DFT results

compound & space group & theory & width of the hyperbolic region [eV] & mean imaginary part of the interband dielectric function from 800 to 2500 nm \\
\hline
Cu3Rh4Sb & I4/mmm, no. 139 & DFT (r2SCAN) & 0.00 & 33 \\